Within r²SCAN, ZrRhPdGa (F-43m) is found to have a unscreened plasma energy of free electrons of 4.18 eV, a lowest plasmon of 13.95 eV, a sunlight absorbed by an opaque piece of 48 %, a daylight through a 10 nm film of 34 % and a mean interband ε2 from 800 to 2500 nm of 30. BaMgPF (P4/nmm) was studied in r²SCAN, where its volume equals 22.2 Å³/atom. Within r²SCAN, RbHg<sub>3</sub>F<sub>9</sub> (P6/mmm) is found to have a states at the Fermi level of 0.31 per eV per atom. BaSrMgP<sub>2</sub> (Cmc2<sub>1</sub>) was studied in r²SCAN+rVV10 (remark: without LO-TO splitting), where its top optical phonon equals 302 cm-1. Within r²SCAN+rVV10, Ba(110) on V-ended VB2(0001) (aluminium diboride structure) is found to have a work of separation of 2.03 J/m², a work of adhesion (at most twice the metal's surface energy) of 0.80 J/m², a contact angle of 0 degrees and a spacing of 2.84 Å. Within r²SCAN+rVV10, the trigonal Mg<sub>3</sub>Sb<sub>2</sub> (01-11)/hexagonal Li<sub>3</sub>As (10-11) interface, coincidence cell 4 is found to have a work of separation of 0.704 J/m², a shortest distance across of 2.59 Å and an interface dipole of 1.86 eV. Rh4Zn3Sb (I4/mmm) was studied in PET-OMAD-S (machine-learned potential), where its shear modulus (Hill average) equals 73.89 GPa, its Young's modulus (Hill average) equals 195.2 GPa, its elastic constant C11 equals 299.1 GPa, its elastic constant C12 equals 100.6 GPa, its elastic constant C13 equals 145.2 GPa and its elastic constant C33 equals 256.9 GPa. Within r²SCAN, dilute-limit Cu incorporation in dicobalt nitride (Pnnm) (remark: it replaces Co) is found to have a heat of solution at saturation of 0.52 eV and a change of volume of 1.6 Å³ per solute atom. Nb<sub>3</sub>WTe<sub>7</sub>Se (R3m) was studied in optB86b-vdW, where its energy of formation equals -0.37 eV/atom. Within r²SCAN+rVV10, a Ti<sub>4</sub>GeN<sub>3</sub>(10-13) slab (P6<sub>3</sub>/mmc) is found to have a surface energy of 2.27 J/m2. Sn<sub>13</sub>Ge<sub>4</sub> (Fd-3m) was studied in r²SCAN, where its volume equals 36.8 Å³/atom. CsNbOBr4 (C2) was studied in r²SCAN+rVV10 shifted to the HSE06 gap, where its refractive index at long wavelengths equals 2.08, its electronic permittivity equals 4.34, its refractive index at 589 nm equals 2.23, its birefringence at long wavelengths equals 0.234, its birefringence at 589 nm equals 0.386 and its Abbe number equals 7.0. a RhPd<sub>4</sub>(10-11) slab (R-3m) (9.4 Å film) was studied in rev-vdW-DF2, where its work function equals 5.07 eV. AlIr<sub>2</sub>Sn<sub>2</sub> (P-3m1) was studied in MACE-MPA-0 (machine-learned potential), where its shear modulus (Hill average) equals 46.99 GPa, its Young's modulus (Hill average) equals 128.1 GPa, its elastic constant C11 equals 204.0 GPa, its elastic constant C12 equals 130.0 GPa, its elastic constant C13 equals 122.5 GPa and its elastic constant C33 equals 253.8 GPa. Within r²SCAN, Pt<sub>4</sub>GaSi<sub>3</sub> (Pm) is found to have an interband ε2 (3 eV) of 19 and an interband ε2 (5 eV) of 11. Within HSE06, Sr<sub>2</sub>BiAlS<sub>5</sub> (Pnma) is found to have a calculated least direct gap of 3.49 eV and a calculated band gap with spin-orbit coupling of 2.77 eV. Within LDA, Cd<sub>2</sub>OTe (I-42d) is found to have an energy of formation of -0.71 eV/atom. Within r²SCAN, a Mg<sub>2</sub>RhCu<sub>3</sub>(10-17) slab (R-3m) is found to have a work function of 3.90 eV. Within r²SCAN+rVV10 shifted to the HSE06 gap, Rb<sub>3</sub>Br<sub>2</sub>Cl (P-3m1) is found to have a refractive index at 589 nm (across c) of 1.60 and a refractive index at 589 nm (along c) of 1.61. Cs<sub>6</sub>AgAuO<sub>2</sub> (P-6m2) was studied in HSE06, where its calculated band gap equals 2.30 eV. Within the RPA on the bulk modulus (on r²SCAN's orbitals), sanmartinite (zinc tungsten oxide) is found to have a bulk modulus by the RPA of 146 GPa. Measurements on it find a bulk modulus of 145 GPa (wolframite). Within HSE06, KAu2PSe4 (I222) (remark: doubtful) is found to have a mean electron mass of 0.66 m_e. Sr<sub>2</sub>ZrSnO<sub>6</sub> (Fm-3m) was studied in r²SCAN, where its nearest neighbours (Sn–O) equals 2.04 Å, its nearest neighbours (Zr–O) equals 2.07 Å and its nearest neighbours (Sr–O) equals 2.90 Å. Within r²SCAN, CsMo3S3 (P63/m) is found to have an absorption of a small sphere in water (400 to 700 nm) of 4.9 μm²/μm³ and an absorption of a small sphere in water (700 to 1350 nm) of 0.87 μm²/μm³.